| formula | symmetry | system | functional | remark | result | lab value |
|---|---|---|---|---|---|---|
| Y2O3 | Ia-3 | Pt migration by the interstitial mechanism, bixbyite, charge +2 | DFT-HSE06 | - | three-dimensional migration energy 1.47 eV | - |
| MoTi2CuO6 | P-1, #2 | - | r²SCAN+U | - | magnetic moment per atom 0.30 μ_B/atom | - |
| paratellurite (TeO2) | - | temp. 300 K | DFT-r2SCAN | - | κ_L,a 3.1 W m-1 K-1; LTC along the b-axis 3.1 W m-1 K-1; LTC along the c-axis 3.4 W m-1 K-1 | thermal conductivity = 3 W/(m K) (paratellurite, in the basal plane), thermal conductivity = 3 W/(m K) (paratellurite, single crystal) |
| La4Pt5Au2 | P2/m | - | DFT-r2SCAN | - | bare Drude plasma energy 3.41 eV; lowest bare plasma energy over all polarisations 3.26 eV; lowest plasmon energy 11.38 eV; opaque-surface solar absorptance α_sol 49 %; visible light transmission (VLT) through a 10 nm film 39 %; hyperbolic bandwidth 0.00 eV | - |
| Mg2GeS4 | I-42m, #121 | temp. 300 K | DFT-r2SCAN | - | intragranular κ_lat along the a axis (grain size 100 nm) 3.8 W m-1 K-1; κ_L along b in a single 100 nm grain 3.8 W m-1 K-1; phonon thermal conductivity in the c direction inside one 100 nm grain 5.1 W m-1 K-1 | - |
| C13H11CuN3O6 | P-1, #2 | - | DFT-HSE06 | - | max. abs. magnetic moment per Cu atom (within atomic spheres) 0.73 Bohr magnetons | - |
| AuIrY2C | P4/mmm, #123 | - | DFT-r2SCAN | - | ρλ along the worst axis 20.0 ×10⁻¹⁶ Ω m² | - |
| RuKCs2O4 | I-4, #82 | - | DFT-r2SCAN | - | E(VB) − E(VB−1) in the spin channel of the valence-band maximum 0.08 eV | - |
| La2IrIn8 | P4/mmm | - | DFT-r2SCAN | - | Δ_SC 0.021 meV; London penetration length 51 nm; coherence length ξ 5100 nm; renormalized Sommerfeld coefficient γ_0(1 + λ_ep) 14 mJ/(K² mol of formula units); spin-summed density of states at the Fermi energy 0.38 per eV per atom; Drude plasma energy 4.5 eV | - |
| BaMg2Zr2O7 | I4/mmm | - | r²SCAN shifted to the HSE06 gap | - | direct absorption edge (α = 1 μm⁻¹) 5.26 eV; calculated offset of the absorption onset above the band gap 0.57 eV; direct absorption edge (α = 10 μm⁻¹) 5.83 eV; coefficient of direct absorption for 589 nm light 0.00 per μm; ideal solar cell efficiency η (thickness L = 0.5 μm, direct absorption) 0.0 % | - |
| SnZnRuCo | F-43m, #216 | - | r²SCAN + spin-orbit coupling | - | anisotropy constant K 0.24 MJ/m³; magnetic anisotropy energy (MAE) 0.086 meV per magnetic atom | - |
| MgCa2AsSb | Cmc21, #36 | at p = 2 GPa | DFT-r2SCAN | - | cell parameter a 4.373 Å; lattice parameter b 16.28 Å; lattice constant c 7.520 Å; theoretical density 3.737 g/cm^3; average nearest-neighbor distance 2.787 Å; shortest Sb–neighbor distance in the first coordination shell 2.857 Å | - |
| AgMg2AlTe4 | Pmn21 | - | HSE06+D3 | - | ΔH_f -0.67 eV atom⁻¹ | - |
| Pt9RhZr2 | P4/mmm, #123 | - | DFT-r2SCAN | - | N(E_F) 0.73 per eV per atom | - |
| AlCsSi | P63/mmc, #194 | - | DFT-r2SCAN | - | lowest optical phonon frequency at Γ (imaginary shown as negative) 38.13 cm-1 | - |
| GaCuF6 | C2/m, #12 | - | r²SCAN+rVV10 | - | Ga quadrupolar coupling constant C_Q (absolute value) 14.2 MHz; maximum gallium nuclear quadrupole resonance (NQR) frequency 7.38 MHz | - |
| ordered Ga0.5Al0.5N(110) surface | Pmc21, #26 | - | DFT-r2SCAN | - | surface energy γ 2.13 J/m2 | - |
| Cmc21 BaZnF4(110) on P42/mnm SnO2(101) | - | - | r²SCAN+rVV10 with HSE06 band edges | - | hole barrier from BaZnF4 into SnO2 -1.15 eV; electron barrier from SnO2 into BaZnF4 3.17 eV | - |
| α-MnAs | - | - | OFR2 | - | theoretical density 6.81 g/cm^3; total density of states (TDOS) at E_F 0.57 per eV per atom | density = 6.3 g/cm³ |
| SnMg2SiAs4 | I-4, #82 | - | r²SCAN+rVV10 | - | pressure dependence ∂ν_i/∂P of the highest-frequency vibration 7.7 cm-1/GPa; mode Grüneisen parameter γ(ω_max) 1.22; lowest Grüneisen parameter among modes from 50 cm-1 upward -1.9; K 61 GPa | - |
| Pt4Pd7Ru | P-3m1, #164 | - | DFT-r2SCAN | - | local magnetic moment on Ru -0.11 Bohr magnetons | - |
| Co2FeV | R-3m, #166 | - | DFT-r2SCAN | - | N(E_F) 0.77 per eV per atom | - |
| CdCaTl2Cl6 | P4mm, #99 | - | r²SCAN+rVV10 | - | energy above hull (E_hull) 54 meV per atom; cohesion energy 3.34 eV atom⁻¹; theoretical density 4.47 g/cm^3; DFT+SOC formation energy -1.692 eV atom⁻¹ | - |
| chalcopyrite CdSnAs2 | I-42d | - | DFT-HSE06 | - | V/N 28.3 Å³/atom | - |
| UZr2TaC4 | R3m | - | DFT-r2SCAN | - | shear modulus 157 GPa; elastic modulus 382 GPa | - |
| Ruddlesden-Popper TiSr2O4 | I4/mmm, #139 | +3% axial strain in the [110] direction | DFT-PBEsol | - | static dielectric constant κ 197.0 | unstrained TiSr2O4 (I4/mmm): static permittivity = 37 (ceramic, microwave frequency) |
| amorphous Zr54Al46 oxynitride with 31% N | - | - | r²SCAN+rVV10 | a learned potential made the glass | density (d) 4.656 g/cm^3; Young's modulus E 154.364 GPa; cation coordination number (mean) 5.381; bond length (mean) 2.040 Å; formation energy E_f -2.800 eV atom⁻¹ | - |
| LaOBr/BiBrTe vdW heterojunction | - | - | r²SCAN+rVV10 with HSE06 band edges | this method failed a lab check: barrier for holes | hole barrier from BiBrTe into LaOBr 2.02 eV | - |
| Pt(001) on a ZrSiO4(100) substrate | - | - | r²SCAN+rVV10 with HSE06 band edges | - | Φ_Bn 2.87 eV | - |
| Al51Cr7Ca4 | P-3m1, #164 | - | DFT-r2SCAN | - | n(Cr 3d) per atom summed over filled states 5.6; E_F-referenced center of mass of the occupied Cr 3d partial DOS -1.88 eV; n(Al 3p) per atom summed over filled states 2.2; E_F-referenced center of mass of the occupied Al 3p partial DOS -4.01 eV | - |
| amorphous Si46Al38Sc16 oxynitride with 23% N | - | - | DFT-r2SCAN | a learned potential made the glass | energy of formation -2.640 eV atom⁻¹ | - |
| ZrTc2 | P63/mmc | - | DFT-r2SCAN | metallic, and in good metals electrons carry most of the heat | carrier thermal conductivity at 300 K according to the Wiedemann–Franz law 8.2 W m-1 K-1; B/G ratio 6.73; speed of longitudinal sound waves 5.40 km/s; S-wave velocity V_S 1.90 km/s; average sound velocity 2.16 km/s; characteristic Debye temperature Θ 250 K; lower limit of lattice thermal conductivity 0.78 W m-1 K-1 | - |